Computed values

Crystal; Space group; Case; Theory; Remark; Result
HgRhF6; R-3; -; DFT (PBEsol); without LO-TO splitting; highest zone-center phonon 561 cm-1
Ni4Pt5; I4/mmm; -; r2SCAN meta-GGA; -; "nearest neighbours (Ni–Ni) 2.48 Å; nearest neighbours (Pt–Pt) 2.62 Å"
full-Heusler GaCo₂Zr; Fm3̄m; -1% equibiaxial strain in (001); DFT (PBEsol); -; "orbital moment of the most magnetic element 0.015 μB; energy relative to the unstrained cell 2.286 meV/atom; mean in-plane stress, positive in tension -2.473 GPa"
2H-tungsten diselenide; P6₃/mmc; pair made of a Ta dopant on a W site and an O dopant on a Se site (Ta_W–O_Se); HSE06 hybrid DFT; -; "net spin moment (charge 0) 1 μB; net spin moment (charge -1) 0 μB"
PtSrTeO₆; P312; -; r2SCAN meta-GGA; -; formation energy -1.6 eV/atom
Au₃Sc₂Y; P4/mmm; -; PET-OMAD-S (machine-learned potential); -; volume 20 Å³/atom
La₂BaGe₂S₈; Cc; -; r2SCAN+rVV10 and r2SCAN; signs depend on the cell's orientation; "piezoelectric strain coefficient (d31) -5.3 pC/N; piezoelectric strain coefficient (d32) 4.6 pC/N; piezoelectric strain coefficient (d33) -0.8 pC/N; piezoelectric strain coefficient (d35) 14.1 pC/N"
Ga₃AgAs₂Se₂; P4̄m2; -; r2SCAN meta-GGA; -; "rms displacement at 298 K (Se, c) 0.104 Å; rms displacement at 298 K (Se, perpendicular to c) 0.119 Å"